Simulation summary

orthorhombic Ag5CuSn2 (space group No. 25); PET-OMAD-S (machine-learned potential); unit cell volume: 139.3 Å³; number of atoms in the cell: 8
VPtNi (space group Imm2); PBE; volume of the conventional unit cell: 78.87 Å³; number of atoms in the cell: 6
Be4Sb2Te3 (space group I41/amd); r2SCAN+rVV10; cell volume V: 849.2 Å³; number of atoms in the cell: 36; volume per atom: 23.59 Å³
TlUBr4 (space group C2/c); r2SCAN+U; conventional cell volume: 833.0 Å³; number of formula units Z: 4
pyrophanite (MnTiO3); r2SCANh; conventional cell volume (hexagonal axes): 322.5 Å³; number of atoms in the cell: 30
tetragonal ZrAu4 (space group No. 87); EAM (force field); cell volume: 187.8 Å³; number of formula units Z: 2
tetragonal YIrPtSnSi (space group No. 129); r2SCAN; volume of the conventional unit cell: 187.0 Å³; number of formula units Z: 2
trigonal LaAlWO6 (space group No. 149); HSE06; unit cell volume: 114.8 Å³; number of atoms in the cell: 9
HfSnS4 (space group P2/m); r2SCAN+D3(BJ); volume of the unit cell: 136.6 Å³; number of atoms in the cell: 6
tetragonal CdIn2SiP4 (space group No. 121); r2SCAN; unit cell volume (16 atoms): 375.2 Å³
TaNbS4 (space group Pm); rev-vdW-DF2; volume of the unit cell: 115.6 Å³; number of formula units Z: 1; volume per atom: 19.26 Å³
trigonal HfSn2S6 (space group No. 162); r2SCAN+D3(BJ); unit cell volume: 208.3 Å³; number of formula units Z: 1
In5As3Se3 (space group Cm); r2SCAN+rVV10; volume of the conventional unit cell: 630.1 Å³; number of formula units Z: 2; volume per atom: 28.64 Å³
tetragonal PtHg4Cl2 (space group No. 139); r2SCAN+rVV10; volume of the conventional unit cell (14 atoms): 397.0 Å³
monoclinic Rb2KTlCl6 (space group No. 14); r2SCAN+rVV10; unit-cell volume (Z = 2): 623.6 Å³; volume per atom: 31.18 Å³
trigonal Pt3SbP5 (space group No. 143); HSE06; cell volume V: 595.1 Å³; number of formula units Z: 4
SnGe2SiSe8 (space group P-4); MACE-MPA-0 (machine-learned potential); conventional cell volume: 356.2 Å³; number of formula units Z: 1
orthorhombic SrHfO3 (space group No. 74); MACE-MPA-0 (machine-learned potential); volume of the conventional unit cell: 278.8 Å³; number of formula units Z: 4
monoclinic SrO4 (space group No. 15); SevenNet-0 (machine-learned potential) (remark: doubtful: it relaxed to a cell whose proportions differ from the given one's by over 8%); unit-cell volume: 264.2 Å³; number of atoms in the cell: 20
trigonal Ti6N6TeS2 (space group No. 162); PET-MAD-S 1.6 (machine-learned potential); unit cell volume: 193.4 Å³; number of formula units Z: 1; volume per atom: 12.89 Å³
rhombohedral Hf3W3Bi2 (space group No. 155); PBE; unit-cell volume (hexagonal axes): 476.9 Å³; number of atoms in the cell: 24
monoclinic Hf2SiN4 (space group No. 9); MACE-MPA-0 (machine-learned potential); cell volume V: 327.2 Å³; number of atoms in the cell: 28
MnFe6Al3 (space group P21/m); r2SCAN; unit-cell volume: 250.6 Å³; number of formula units Z: 2; volume per atom: 12.53 Å³
triclinic Li2FeV(PO4)2(OH)2 (space group No. 2); r2SCAN+U; unit cell volume (Z = 1): 175.7 Å³
orthorhombic Fr2Nd2MgCdPo6 (space group No. 38); r2SCAN+rVV10; unit-cell volume: 991.7 Å³; number of formula units Z: 2
triclinic Hf3ScGe4Sb4 (space group No. 2); r2SCAN; conventional cell volume (Z = 2): 499.7 Å³; volume per atom: 20.82 Å³
monoclinic MgOCl (space group No. 12); MACE-MPA-0+D3(BJ) (machine-learned potential); unit cell volume: 184.8 Å³; number of formula units Z: 4
monoclinic MnPtS4 (space group No. 12); rev-vdW-DF2; cell volume: 213.2 Å³; number of formula units Z: 2
Y2PtAg (space group Amm2); BEEF-vdW; conventional cell volume (Z = 2): 190.2 Å³; volume per atom: 23.77 Å³
hexagonal Fe2(SeO3)3 (space group No. 176); r2SCAN+U; volume of the unit cell: 402.6 Å³; number of atoms in the cell: 28
orthorhombic PbCaTi2O6 (space group No. 63); MACE-MPA-0 (machine-learned potential); unit-cell volume: 482.5 Å³; number of atoms in the cell: 40
trigonal NbMoSe3Te (space group No. 156); PBE+D3(BJ); unit cell volume: 257.6 Å³; number of formula units Z: 2; volume per atom: 21.47 Å³